Calculated properties

We ran r²SCAN+rVV10 on vanadium(III) chloride in Fddd and found that its unit cell volume is 1452 Å³ and its number of atoms in the cell is 64.

When anticotunnite magnesium silicide is calculated with DFT (r2SCAN), the unit cell volume (Z = 4) is 233.3 Å³.

We ran MACE-MPA-0 (machine-learned potential) on FeNiB in Fmmm and found that its unit cell volume is 214.0 Å³ and its number of formula units Z is 8.

We ran DFT-LDA on fluorite-type SnO2 in Fm-3m and found that its unit cell volume (Z = 4) is 128.3 Å³.

When TiCo2Rh in P4/mmm is calculated with DFT-LDA, the unit cell volume is 46.43 Å³ and the number of atoms in the cell is 4.

We ran DFT (r2SCAN) on ThGeTe in I4/mmm and found that its unit cell volume (12 atoms) is 329.5 Å³.

We ran WC on beryllium telluride in F-43m and found that its unit cell volume is 177.4 Å³, its number of atoms in the cell is 8 and its volume per atom is 22.18 Å³.

We ran DFT (r2SCAN) on CaVCrB6 in Imm2 and found that its unit cell volume is 169.0 Å³ and its number of formula units Z is 2.

When K2HgSnSe4 in I-42m is calculated with DFT (r2SCAN), the unit cell volume is 464.8 Å³ and the number of formula units Z is 2.

When ZrSnTe4 in Cmc21 is calculated with r²SCAN+D3(BJ), the unit cell volume (Z = 4) is 765.9 Å³.

When Ga2Al2Sb3As in Cm is calculated with DFT (PBE), the unit cell volume is 454.0 Å³, the number of formula units Z is 2 and the volume per atom is 28.38 Å³.

When PdGeTe in Pmn21 is calculated with optPBE-vdW, the unit cell volume (6 atoms) is 136.5 Å³.

We ran CHGNet 0.3.0 (machine-learned potential) on Ba2FePbO6 in Fm-3m (remark: not the ground state) and found that its unit cell volume (Z = 4) is 588.1 Å³.

When indium(III) phosphide in P4/nmm is calculated with PBE+D3(BJ), the unit cell volume (Z = 2) is 85.31 Å³.

When La6Ru6Zn2Cd in Immm is calculated with PET-OMat-S (machine-learned potential), the unit cell volume is 673.0 Å³ and the number of atoms in the cell is 30.

When HfSeS in P-3m1 is calculated with PET-MAD-S 1.6+D3(BJ) (machine-learned potential), the unit cell volume (12 atoms) is 284.1 Å³.

We ran MACE-MPA-0 (machine-learned potential) on orthorhombic BTO and found that its unit cell volume is 134.9 Å³ and its number of formula units Z is 2.

We ran rev-vdW-DF2 on Zr4O4Te3S in I4mm and found that its unit cell volume (24 atoms) is 456.5 Å³ and its volume per atom is 19.02 Å³.

When moganite (silicon dioxide) is calculated with non-SCC DFTB (tight binding), the unit cell volume (36 atoms) is 451.8 Å³ and the volume per atom is 12.55 Å³.

We ran DFT (PBEsol) on NiCu5 in P2/m and found that its unit cell volume is 66.67 Å³ and its number of atoms in the cell is 6.

When PtTiAl3 in P3m1 is calculated with DFT (PBEsol), the unit cell volume is 85.06 Å³ and the number of atoms in the cell is 5.

When BiB2O3F3 in P1 is calculated with hybrid DFT (HSE06), the unit cell volume (Z = 1) is 111.9 Å³.

When B2 ScPt in Pm-3m is calculated with DFT (PBEsol), the unit cell volume is 34.73 Å³ and the number of atoms in the cell is 2.

When ScNi4Sb2 in P42/mnm is calculated with DFT (PBE), the unit cell volume is 217.4 Å³ and the number of formula units Z is 2.